Simulation summary

| Compound | Theory | Result |
|---|---|---|
| I41/amd Mo2N(001) on Cmc21 BaZnF4(010) | r²SCAN+rVV10 | shortest distance across the interface 2.25 Å; dipole potential step across the interface 1.28 eV |
| trigonal Li2ZrF6(10-10)/tetragonal CuInS2(101) stack | r²SCAN+rVV10 with HSE06 band edges | valence-band edge of Li2ZrF6 above that of CuInS2 -4.75 eV; conduction-band edge of Li2ZrF6 above that of CuInS2 3.05 eV |